DFT results

1. KSbO2 in C2/c: r²SCAN Fröhlich coupling constant α for electrons 2.51, electron polaron binding energy 121 meV, m*_pol (electron) 1.1 mₑ, hole polaron coupling constant (Froehlich alpha) 5.65, effective LO phonon energy ħω_LO 46 meV